Compound & Symmetry & Method & Remark & Result \\
\hline
NaCl-type scandium bismuthide & - & SevenNet-0 (machine-learned potential) & - & volume of the unit cell 221.1 Å³; number of formula units Z 4 \\
Sr2CaAlO4F & Fmmm & HSE06 & - & unit cell volume 967.0 Å³; number of formula units Z 8 \\
Al5 Cu1 Ni2 Ru2 & P2/m, #10 & PET-OMat-S (machine-learned potential) & - & cell volume V 129.0 Å³; number of atoms in the cell 10 \\
Al3 Cu2 Sc1 & P6/mmm, #191 & r2SCAN & - & unit cell volume (Z = 1) 93.49 Å³; volume per atom 15.58 Å³ \\
As1 Ga1 In2 Sb2 & Imm2, #44 & PBE & - & unit cell volume 383.0 Å³; number of atoms in the cell 12 \\
Fe2 Li1 O6 Ti1 & P1, #1 & r2SCAN & - & cell volume 98.10 Å³; number of formula units Z 1 \\
Eu1 K1 O3 Pd1 & C2/m, #12 & SevenNet-0 (machine-learned potential) & - & cell volume (24 atoms) 383.8 Å³ \\
Nb2 S4 Se2 W1 & Cm, #8 & r2SCAN+D3(BJ) & - & unit cell volume (18 atoms) 362.0 Å³ \\
Fe1 O6 Pb2 Ti1 & Fm-3m, #225 & r2SCAN & - & volume of the conventional unit cell (Z = 4) 476.7 Å³ \\
Fe3 S4 Zn1 & P-43m, #215 & OFR2 & not the ground state; doubtful & cell volume V (Z = 1) 120.9 Å³; volume per atom 15.11 Å³ \\
MgPt6Sn & P4/mmm & HSE06 & - & volume of the unit cell (Z = 1) 124.7 Å³; volume per atom 15.59 Å³ \\
Cd3 Te4 Zn1 & P3m1, #156 & Stillinger-Weber (force field) & - & unit cell volume 259.5 Å³; number of formula units Z 1; volume per atom 32.44 Å³ \\
ordered LaTe$_{0.75}$S$_{0.25}$ & R-3m, #166 & PET-OMat-S (machine-learned potential) & - & volume of the conventional unit cell (hexagonal axes) 761.5 Å³; number of atoms in the cell 24 \\
Al1 Mg1 Pd2 & Fm-3m, #225 & PBEsol & - & unit cell volume (16 atoms) 234.7 Å³ \\
As1 Ni1 Zn1 & F-43m, #216 & WC & - & cell volume 176.7 Å³; number of atoms in the cell 12; volume per atom 14.72 Å³ \\
Al2 Fe2 Rh1 & I4/mmm, #139 & r2SCAN & - & unit cell volume (Z = 2) 127.4 Å³ \\
Mn1 Pd2 Sn1 & P4/mmm, #123 & r2SCAN & - & cell volume V 66.00 Å³; number of formula units Z 1; volume per atom 16.50 Å³ \\
wurtzite cadmium sulphide & P6$_{3}$mc, #186 & LDA & - & unit cell volume 96.29 Å³; number of atoms in the cell 4; volume per atom 24.07 Å³ \\
C4 Ta3 Zr1 & Pm-3m, #221 & HSE06 & - & unit cell volume 91.04 Å³; number of atoms in the cell 8 \\
As1 Fe1 Ti1 & P-62m, #189 & mBEEF & doubtful: the cell isn't fully relaxed & conventional cell volume (Z = 3) 117.1 Å³; volume per atom 13.02 Å³ \\
olivine-type Mn$_{2}$SiS$_{4}$ & Pnma, #62 & r2SCAN & - & conventional cell volume 551.3 Å³; number of formula units Z 4; volume per atom 19.69 Å³ \\
Na3BiSe3 & P213 & r2SCAN+rVV10 & - & volume of the unit cell (28 atoms) 700.6 Å³ \\
MgPb2ZnSe4 & I-4 & HSE06 & - & unit-cell volume 501.8 Å³; number of formula units Z 2 \\
hexagonal close-packed osmium & - & PET-OMat-S (machine-learned potential) & - & unit cell volume (2 atoms) 28.72 Å³ \\
Al2 La1 O6 Y1 & I-42m, #121 & SevenNet-l3i5 (machine-learned potential) & - & unit cell volume (20 atoms) 215.5 Å³ \\
Cu2 Sn1 Ti1 & P4/mmm, #123 & r2SCAN & - & unit-cell volume 61.24 Å³; number of formula units Z 1 \\
In1 S3 Se3 Y3 & R3m, #160 & PBE+D3(BJ) & - & unit cell volume (hexagonal axes, 30 atoms) 765.3 Å³; volume per atom 25.51 Å³ \\
Ag1 Au1 Bi1 Pd1 & R-3m, #166 & MACE-MPA-0 (machine-learned potential) & - & conventional cell volume (hexagonal axes, 24 atoms) 479.5 Å³; volume per atom 19.98 Å³ \\
Al5 Nb1 & P6$_{3}$22, #182 & RPBE & - & cell volume (Z = 2) 200.2 Å³ \\
Mn2 Pt3 Sb3 Ti1 & Cc, #9 & r2SCAN & - & cell volume (Z = 4) 723.2 Å³ \\
lithium persulfide & F-43m, #216 & BEEF-vdW & - & unit cell volume 165.9 Å³; number of atoms in the cell 8; volume per atom 20.73 Å³ \\
Ca2 S1 Si3 & R-3m, #166 & r2SCAN & - & volume of the unit cell (hexagonal axes, Z = 6) 789.8 Å³ \\